First-principles data

orthorhombic strontium uranate was studied in r2SCAN, where its unit cell volume (Z = 4) equals 358.6 Å³.

magnesium nitride (Pn-3m) was studied in r2SCAN, where its conventional cell volume equals 125.4 Å³, its number of atoms in the cell equals 10 and its volume per atom equals 12.54 Å³.